First-principles data

Crystal  Space group  Method  Result
NaAgCdS$_2$  P3m1, No. 156  DFT-HSE06  unit-cell volume 110.6 Å³; number of atoms in the cell 5
LiCuGa$_2$Te$_4$  I$\bar{4}$, No. 82  DFT-HSE06  unit cell volume 458.2 Å³; number of atoms in the cell 16
NaNi3O4  P-1  DFT-r2SCAN  unit cell volume (Z = 2) 148.0 Å³
ReH6Cl12  P-1  r2SCAN+rVV10  conventional cell volume (Z = 1) 395.2 Å³